According to AM05, hexagonal CdSe (P6_3/mmc) has a volume of the unit cell of 91.79 Å³, a number of atoms in the cell of 4 and a volume per atom of 22.95 Å³.
At the PET-OMAD-S (machine-learned potential) level, orthorhombic Al2AsInP2 (Imm2) shows a volume of the unit cell (Z = 2) of 273.4 Å³ and a volume per atom of 22.78 Å³.